{"formula": "Cd2ORb2Se2", "sg": "P-1, no. 2", "xc": "MACE-MPA-0 (machine-learned potential)", "unit cell volume (7 atoms) [Å³]": 197.4}
{"formula": "NdP2Rh2", "sg": "P4/nmm, no. 129", "xc": "mBEEF", "remark": "doubtful: the cell isn't fully relaxed", "unit cell volume (Z = 2) [Å³]": 161.9, "volume per atom [Å³]": 16.19}
{"formula": "ThPdAl", "sg": "P-62m", "xc": "LDA", "unit cell volume (Z = 3) [Å³]": 182.5}
{"formula": "Ba2O6PbZr", "sg": "I4/m, no. 87", "xc": "PBEsol", "unit cell volume (20 atoms) [Å³]": 300.2, "volume per atom [Å³]": 15.01}
{"formula": "WOCl4 (tungsten oxytetrachloride)", "sg": "I4, no. 79", "xc": "HSE06", "unit cell volume [Å³]": 365.5, "number of formula units Z": 2}
{"formula": "Sr2ScVO5", "sg": "Ima2", "xc": "PBE+U", "unit cell volume [Å³]": 537.8, "number of atoms in the cell": 36}
{"formula": "Au2CuSc3", "sg": "P4/mmm, no. 123", "xc": "SevenNet-0 (machine-learned potential)", "unit cell volume [Å³]": 113.9, "number of atoms in the cell": 6}
{"formula": "AlGa3P4", "sg": "P-43m, no. 215", "xc": "PET-MAD-S 1.6 (machine-learned potential)", "unit cell volume [Å³]": 162.5, "number of formula units Z": 1}
{"formula": "MoPt4Rh3", "sg": "I4/mmm, no. 139", "xc": "r2SCAN", "unit cell volume (16 atoms) [Å³]": 235.4}
{"formula": "O6SnSr2Ti", "sg": "Fm-3m, no. 225", "xc": "rigid-ion Morse (force field)", "unit cell volume [Å³]": 509.4, "number of formula units Z": 4}
{"formula": "cuprite cuprous oxide", "xc": "LAK", "unit cell volume (Z = 2) [Å³]": 81.69, "volume per atom [Å³]": 13.62}
{"formula": "Ag2GaGeInO6", "sg": "C2, no. 5", "xc": "vdW-DF3-opt1", "unit cell volume [Å³]": 297.7, "number of formula units Z": 2}
{"formula": "vacancy-ordered double perovskite cesium hafnium bromide", "xc": "PBE", "unit cell volume [Å³]": 1418, "number of atoms in the cell": 36, "volume per atom [Å³]": 39.38}
{"formula": "Al3AuCaGe2La2", "sg": "Amm2, no. 38", "xc": "r2SCAN", "unit cell volume [Å³]": 406.9, "number of formula units Z": 2}
{"formula": "Ga2GeSiO7", "sg": "Cm", "xc": "MACE-MPA-0 (machine-learned potential)", "unit cell volume [Å³]": 250.2, "number of formula units Z": 2}
{"formula": "B6Ta2Ti", "sg": "P6/mmm, no. 191", "xc": "WC", "unit cell volume (Z = 1) [Å³]": 79.69}
{"formula": "ordered Sn0.2Si0.8C", "sg": "P3m1, no. 156", "xc": "MACE-MPA-0 (machine-learned potential)", "unit cell volume [Å³]": 116.5, "number of atoms in the cell": 10}
{"formula": "HfO6Pt2", "sg": "P-31m, no. 162", "xc": "r2SCAN+rVV10", "unit cell volume (9 atoms) [Å³]": 101.4, "volume per atom [Å³]": 11.27}
{"formula": "calcite-type gallium borate", "xc": "vdW-DF-cx", "unit cell volume (hexagonal axes) [Å³]": 260.1, "number of formula units Z": 6}
{"formula": "AmCm3V4O16", "sg": "C222", "xc": "r2SCAN", "unit cell volume [Å³]": 684.5, "number of atoms in the cell": 48}
{"formula": "H2InN", "sg": "R3m, no. 160", "xc": "r2SCAN+D4", "unit cell volume (hexagonal axes) [Å³]": 157.2, "number of formula units Z": 3}
{"formula": "CsF4La", "sg": "P4/mmm, no. 123", "xc": "r2SCANh", "unit cell volume [Å³]": 117.9, "number of atoms in the cell": 6}
{"formula": "Cu2SeSiTe2", "sg": "Cmc21, no. 36", "xc": "PBEsol", "unit cell volume (Z = 4) [Å³]": 565.8, "volume per atom [Å³]": 23.57}
{"formula": "N2TaW", "sg": "Pmm2, no. 25", "xc": "PBEsol", "unit cell volume (Z = 1) [Å³]": 41.31}